Crystal, Space group, experiment, Theory, Remark, E_form [eV atom⁻¹]
CrVO4-type indium vanadate, -, -, r2SCAN+D3(BJ)-ATM, -, -2.29
Pb₃HfO₈, P2, -, r2SCAN+rVV10, -, -1.72
Rb₃CeDy₂S₆, C2/m, -, r2SCAN+rVV10, -, -2.16
Sr2GaSe4, P21/c, -, GGA-PBEsol, -, -1.38
MgPb₃S₃Se, Pmmm, -, r2SCAN+rVV10, doubtful: it includes the strain energy of another functional's geometry, -0.87
Zn₃Ru, P6₃/mmc, -, HSE, -, -0.14
SrTiRuO₆, P2, -, r²SCAN, -, -2.28
Ag₂CdGeSe₃S, Cm, -, PET-MAD-S 1.6+D3(BJ) (machine-learned potential), -, -0.38
CrIrPt2, P4/mmm, -, r²SCAN, -, -0.24
Mg₂YGe₂, I4/mmm, -, PET-OMat-S (machine-learned potential), -, -0.45
Cs₂PdHg₂Cl₈, C2/m, -, r2SCAN+rVV10, -, -1.34
Y₂Rh₃ZnGa₄, P4̄m2, -, r²SCAN, -, -0.75
molybdenum sesquisulfide (Mo₂S₃), P2₁/m, formation enthalpy -406.87 kJ/mol (298 K), r2SCAN+D4, -, -0.85
DyScSb, P4/nmm, -, r²SCAN, -, -1.00
CaAgIn, I4/mmm, -, PET-OMat-S (machine-learned potential), -, -0.36
K₂Na₂PoTe, P4/nmm, -, DFT-LDA, -, -1.01
V6Cr2Ga, C2/m, -, r²SCAN, -, -0.03
YPd₅Si, P4/mmm, -, r²SCAN, -, -0.84
Zr₂Ni₃P₃, Pnma, -, r²SCAN, -, -1.14
Pd2AsTe3, P-3m1, -, GGA-PBEsol, -, -0.29
Ta₆C₅, C2/m, -, r²SCAN, -, -0.71
Zr₈Ga₂C₃N₃, P3̄m1, -, r²SCAN, -, -1.27
Tl₃Sc₃US₈, R3̄m, -, r2SCAN+rVV10, -, -1.62
Cu₂CdO₄, I4₁/amd, -, r²SCAN, -, -0.80